First-principles data

Pu3Ru2Hg (No. 123); DFT-PBE; magnetic moment per formula unit 8.81 μB
GaCrO3 (R-3); r2SCAN+U; magnetic moment per formula unit 0.00 μB
SrFeC (No. 129); r2SCAN+rVV10; magnetic moment per formula unit 0.00 μB
La3BiSe3 (No. 221); r2SCAN+rVV10; magnetic moment per formula unit 0.00 μB
Sr3Fe2SnO9 (No. 164); PBEsol+SOC; magnetic moment per formula unit 7.58 μB
BaSn2AsN (No. 12); DFT-r2SCAN; magnetic moment per formula unit 0.00 μB
KBrF4 (No. 140); r2SCAN+rVV10; magnetic moment per formula unit 0.00 μB
Sr2HfRuO6 (No. 87); DFT-r2SCAN; magnetic moment per formula unit 2.0 μB